{"formula": "BiNaO2", "sg": "C2/c", "xc": "PET-OMAD-S (machine-learned potential)", "unit cell volume (16 atoms) [Å³]": 244.0}
{"formula": "PbGe2SiO8", "sg": "P3m1", "xc": "AM05", "cell volume (Z = 1) [Å³]": 276.0}
{"formula": "CaBaSe2", "sg": "R-3m", "xc": "PET-OMat-S+D3(BJ) (machine-learned potential)", "unit-cell volume (hexagonal axes) [Å³]": 365.1, "number of atoms in the cell": 12}
{"formula": "Mg4S2SeTe", "sg": "P3m1", "xc": "LDA", "conventional cell volume [Å³]": 200.2, "number of formula units Z": 1, "volume per atom [Å³]": 25.02}